Simulation summary

| crystal | space group | functional | result |
|---|---|---|---|
| MnHfN2 | I41/amd | r²SCAN | Mn 3d partial density of states at the Fermi level per eV per Mn atom 0.30; Hf 5d partial density of states at the Fermi level per eV per Hf atom 0.14; N 2p partial density of states at the Fermi level per eV per N atom 0.090 |
| Fr2LiIr(CN)6 | Fm-3m | r2SCAN shifted to the HSE06 gap | optical absorption edge at 10 μm⁻¹ (direct transitions only) 6.81 eV; direct optical absorption coefficient α at λ = 589 nm 0.00 per μm; maximum theoretical PV efficiency for a 0.5-micrometer-thick absorber (direct absorption only) 0.0 % |
| Ba2InAsO6 | Fm-3m | r²SCAN | volume 13 Å³ per atom |
| In4Ga | P-1 | r²SCAN | theoretical E_gap 0.0 eV |